Simulation summary

BaCo4B4 (P42/n) by r2SCAN -> energy above the hull (EAH) 159 meV/atom, E_coh 5.18 eV per atom, N(EF) 0.35 per eV per atom, unenhanced Sommerfeld coefficient γ 7.38 mJ/(mol K²), ρ 6.95 g cm⁻³
Sr5CaMg6 (Immm) by r2SCAN -> energy above the hull (EAH) 41 meV/atom, E_coh 1.82 eV per atom, N(EF) 0.84 per eV per atom, unenhanced Sommerfeld coefficient γ 23.9 mJ/(mol K²), ρ 2.40 g cm⁻³
ZrFeAl3 (Pnma) by r2SCAN -> energy above the hull (EAH) 144 meV/atom, E_coh 4.56 eV per atom, N(EF) 0.40 per eV per atom, unenhanced Sommerfeld coefficient γ 4.75 mJ/(mol K²), ρ 4.62 g cm⁻³
CaZrRh2 (P4/mmm) by r2SCAN -> energy above the hull (EAH) 0.0 meV/atom, E_coh 5.39 eV per atom, N(EF) 0.38 per eV per atom, unenhanced Sommerfeld coefficient γ 3.56 mJ/(mol K²), ρ 7.42 g cm⁻³
Ba4PtSn (C2/c) by r2SCAN -> energy above the hull (EAH) 103 meV/atom, E_coh 3.49 eV per atom, N(EF) 0.68 per eV per atom, unenhanced Sommerfeld coefficient γ 9.66 mJ/(mol K²), ρ 5.53 g cm⁻³, spin-orbit-corrected formation energy per atom -0.624 eV per atom
AcCoRuO6 (P312) by r²SCAN+U -> energy above the hull (EAH) 10 meV/atom, N(EF) 0.41 per eV per atom, unenhanced Sommerfeld coefficient γ 8.73 mJ/(mol K²), ρ 6.81 g cm⁻³, spin-orbit-corrected formation energy per atom -1.901 eV per atom
LaYC3 (I213) by r2SCAN -> energy above the hull (EAH) 82 meV/atom, E_coh 6.49 eV per atom, N(EF) 0.32 per eV per atom, unenhanced Sommerfeld coefficient γ 3.80 mJ/(mol K²), ρ 5.62 g cm⁻³
LaCrMnC2 (I-4m2) by r2SCAN -> energy above the hull (EAH) 92 meV/atom, E_coh 5.32 eV per atom, N(EF) 0.36 per eV per atom, unenhanced Sommerfeld coefficient γ 4.30 mJ/(mol K²), ρ 6.82 g cm⁻³
CaYPd2In4 (Amm2) by r2SCAN -> energy above the hull (EAH) 12 meV/atom, E_coh 3.73 eV per atom, N(EF) 0.43 per eV per atom, unenhanced Sommerfeld coefficient γ 8.16 mJ/(mol K²), ρ 7.44 g cm⁻³
CeRhSiH (P4/nmm) by r2SCAN -> energy above the hull (EAH) 0.0 meV/atom, E_coh 5.07 eV per atom, N(EF) 0.68 per eV per atom, unenhanced Sommerfeld coefficient γ 6.40 mJ/(mol K²), ρ 7.05 g cm⁻³
HfNbMn (Imma) by r2SCAN -> energy above the hull (EAH) 50 meV/atom, E_coh 5.39 eV per atom, N(EF) 0.60 per eV per atom, unenhanced Sommerfeld coefficient γ 4.26 mJ/(mol K²), ρ 10.16 g cm⁻³, spin-orbit-corrected formation energy per atom -0.048 eV per atom
Ti2Rh3Cu (P-3m1) by r2SCAN -> energy above the hull (EAH) 0.0 meV/atom, E_coh 5.66 eV per atom, N(EF) 0.23 per eV per atom, unenhanced Sommerfeld coefficient γ 3.30 mJ/(mol K²), ρ 9.31 g cm⁻³
YMgRu (P21/c) by r2SCAN -> energy above the hull (EAH) 36 meV/atom, E_coh 4.25 eV per atom, N(EF) 0.68 per eV per atom, unenhanced Sommerfeld coefficient γ 4.80 mJ/(mol K²), ρ 5.47 g cm⁻³
Tc2P3 (C2/m) by r2SCAN -> energy above the hull (EAH) 0.0 meV/atom, E_coh 5.13 eV per atom, N(EF) 0.27 per eV per atom, unenhanced Sommerfeld coefficient γ 3.20 mJ/(mol K²), ρ 6.69 g cm⁻³
KCe2S4 (Fd-3m) by r²SCAN+rVV10 -> energy above the hull (EAH) 97 meV/atom, E_coh 5.16 eV per atom, N(EF) 1.58 per eV per atom, unenhanced Sommerfeld coefficient γ 26.11 mJ/(mol K²), ρ 3.44 g cm⁻³
Fe2Ge (Pnma) by r2SCAN -> energy above the hull (EAH) 87 meV/atom, E_coh 4.38 eV per atom, N(EF) 0.65 per eV per atom, unenhanced Sommerfeld coefficient γ 4.59 mJ/(mol K²), ρ 8.03 g cm⁻³
Sc3Rh2PdGa3 (P-62m) by r2SCAN -> energy above the hull (EAH) 33 meV/atom, E_coh 4.85 eV per atom, N(EF) 0.60 per eV per atom, unenhanced Sommerfeld coefficient γ 12.69 mJ/(mol K²), ρ 7.18 g cm⁻³
Ba3Rh2Al3 (Pnma) by r2SCAN -> energy above the hull (EAH) 241 meV/atom, E_coh 3.88 eV per atom, N(EF) 0.50 per eV per atom, unenhanced Sommerfeld coefficient γ 9.52 mJ/(mol K²), ρ 5.45 g cm⁻³
Ca3Ag5Al6 (Pmmn) by r2SCAN -> energy above the hull (EAH) 23 meV/atom, E_coh 3.30 eV per atom, N(EF) 0.38 per eV per atom, unenhanced Sommerfeld coefficient γ 12.5 mJ/(mol K²), ρ 4.86 g cm⁻³
SrScPd2Al (I-4m2) by r2SCAN -> energy above the hull (EAH) 67 meV/atom, E_coh 4.25 eV per atom, N(EF) 0.64 per eV per atom, unenhanced Sommerfeld coefficient γ 7.55 mJ/(mol K²), ρ 5.68 g cm⁻³
BaCuBiAs (P4/nmm) by r²SCAN+rVV10 -> energy above the hull (EAH) 38 meV/atom, E_coh 3.66 eV per atom, N(EF) 0.51 per eV per atom, unenhanced Sommerfeld coefficient γ 4.76 mJ/(mol K²), ρ 7.39 g cm⁻³, spin-orbit-corrected formation energy per atom -0.671 eV per atom
Ba2AgIn (P21/m) by r2SCAN -> energy above the hull (EAH) 31 meV/atom, E_coh 2.73 eV per atom, N(EF) 0.25 per eV per atom, unenhanced Sommerfeld coefficient γ 2.32 mJ/(mol K²), ρ 5.29 g cm⁻³
Zr5Si2Sb2 (Cmce) by r2SCAN -> energy above the hull (EAH) 0.0 meV/atom, E_coh 5.69 eV per atom, N(EF) 0.48 per eV per atom, unenhanced Sommerfeld coefficient γ 10.08 mJ/(mol K²), ρ 6.67 g cm⁻³, spin-orbit-corrected formation energy per atom -0.929 eV per atom
Y5NiAu4 (P4/mmm) by r2SCAN -> energy above the hull (EAH) 55 meV/atom, E_coh 4.68 eV per atom, N(EF) 0.57 per eV per atom, unenhanced Sommerfeld coefficient γ 13.4 mJ/(mol K²), ρ 9.62 g cm⁻³, spin-orbit-corrected formation energy per atom -0.809 eV per atom